Computed values

Cu3Nb2O8 [#2] by HSE06 → volume of the unit cell (13 atoms) 151.1 Å³
Pd3Ni3GeSi2 [#189] by PBEsol → volume of the conventional unit cell 113.6 Å³, number of atoms in the cell 9
Y2Zn5Ge [#63] by r²SCAN → unit cell volume (32 atoms) 585.3 Å³
CsNaTa2O6 [#225] by LDA → conventional cell volume 508.9 Å³, number of atoms in the cell 40, volume per atom 12.72 Å³
TiNbMoGa [#35] by PET-OMAD-S (machine-learned potential) → unit cell volume 126.3 Å³, number of formula units Z 2
Ca4MgTe5 [#71] by SevenNet-0 (machine-learned potential) → unit-cell volume 633.7 Å³, number of atoms in the cell 20
Nb2Co2Al [#71] by HSE06 → conventional cell volume (10 atoms) 140.5 Å³
Li5OBr3 [Imm2] by PBE → unit cell volume 663.5 Å³, number of formula units Z 4, volume per atom 18.43 Å³
ZnTaO3F [#7] by B3LYP → cell volume V 143.0 Å³, number of formula units Z 2, volume per atom 11.92 Å³
C10H7N3 [#2] by r²SCAN+D3(BJ) → unit-cell volume 402.1 Å³, number of formula units Z 2, volume per atom 10.05 Å³
ScInN2 [#166] by PBE → unit cell volume (hexagonal axes) 147.4 Å³, number of formula units Z 3
Pb5C3Ge2 [#44] by PBE → conventional cell volume 483.6 Å³, number of atoms in the cell 20
Al2NP [#160] by PBE → cell volume V (hexagonal axes, Z = 3) 183.7 Å³
BaCaSnAs2 [#36] by r²SCAN → unit-cell volume 610.6 Å³, number of atoms in the cell 20
Ca3La8Ni8 [#166] by r²SCAN → cell volume (hexagonal axes, Z = 3) 1778 Å³, volume per atom 31.20 Å³
rock-salt yttrium monosulfide [#225] by r²SCAN → volume of the conventional unit cell (Z = 4) 168.8 Å³
antifluorite lithium sulfide [#225] by SevenNet-0 (machine-learned potential) → unit cell volume (Z = 4) 187.3 Å³
LiMgIn37CrN40 [Pm] by r²SCAN → unit cell volume 1234 Å³, number of formula units Z 1
gallium nitride [#136] by r²SCAN → volume of the unit cell 95.67 Å³, number of formula units Z 4, volume per atom 11.96 Å³
In2AlAsSb2 [#22] by PBEsol → volume of the conventional unit cell (24 atoms) 575.6 Å³
B2 MgAu by r²SCAN → unit cell volume 34.86 Å³, number of formula units Z 1
V8Sn [#139] by PBEsol → cell volume V 250.0 Å³, number of formula units Z 2
SnSiO4 [I-4] by r²SCAN → volume of the conventional unit cell 213.7 Å³, number of formula units Z 2
hexagonal alpha-aluminum sulfide by PBE → unit cell volume 658.6 Å³, number of formula units Z 6, volume per atom 21.95 Å³